First-principles data

With HSE06+SOC, we obtain for p-type carriers in tetragonal Pt<sub>4</sub>SeS<sub>3</sub> in No. 115 a largest ratio of power factor to scattering time at 300 K of 24 ×10¹⁰ W/(m K² s), a largest ratio of power factor to scattering time at 600 K of 63 ×10¹⁰ W/(m K² s) and a largest ratio of power factor to scattering time at 900 K of 96 ×10¹⁰ W/(m K² s).
With r2SCAN+rVV10, we obtain for rhombohedral Li<sub>3</sub>YS<sub>3</sub> in No. 148 a modulus of elasticity in shear of 33 GPa and a modulus of elasticity in tension of 81 GPa.
Calculations on Sc2Co2In in Cmmm with r2SCAN meta-GGA yield an electronic DOS at the Fermi energy of 0.41 per eV per atom.
With r2SCAN+U, we obtain for a neutral O vacancy in Ni2Te3O8 in C2/c (O-rich) a ΔE<sub>f</sub> of 3.1 eV.
Calculations on monoclinic RbAgYF<sub>5</sub> in No. 15 with HSE06 hybrid DFT yield a calculated smallest direct gap of 4.85 eV and a calculated E<sub>gap</sub> with SO coupling of 4.78 eV.
With r2SCAN meta-GGA, we obtain for monoclinic La<sub>2</sub>Ir<sub>2</sub>In<sub>3</sub> in No. 12 a La-5d N(E<sub>F</sub>) per eV per La atom of 0.62, a La-4f N(E<sub>F</sub>) per eV per La atom of 0.086, an Ir-5d N(E<sub>F</sub>) per eV per Ir atom of 0.38, an In-5s N(E<sub>F</sub>) per eV per In atom of 0.048 and an In-5p N(E<sub>F</sub>) per eV per In atom of 0.39.
Calculations on monoclinic Sb<sub>2</sub>I<sub>2</sub>F<sub>11</sub>(11-1) surface in No. 5 with r2SCAN+rVV10 yield a surface energy σ of 0.2 J m-2.
With MS-B86bl, we obtain for Ag2CuIn9 in C2/m (remark: doubtful: it includes the strain energy of another functional's geometry) an enthalpy of formation of 0.1 eV atom⁻¹.